Calculated properties

| Compound | Space group | Method | Result |
|---|---|---|---|
| Sc2InAlO6 | R3 | MACE-MPA-0+D3(BJ) (machine-learned potential) | cell volume V (hexagonal axes, 30 atoms) 334.4 Å³ |
| V2Te2O7F2 | P-1 | r2SCAN+U+rVV10 | conventional cell volume (13 atoms) 165.4 Å³ |